Computed values

DFT-r2SCAN gives F5KSb in Cm an average Bader volume per K atom of 20.5 Å³, an average Bader volume per Sb atom of 15.3 Å³ and an average Bader volume per F atom of 17.1 Å³. DFT-r2SCAN gives BrCu6IO8 in Fm-3m an average Bader volume per Cu atom of 10.7 Å³, an average Bader volume per I atom of 13.6 Å³, an average Bader volume per Br atom of 31.8 Å³ and an average Bader volume per O atom of 11.0 Å³.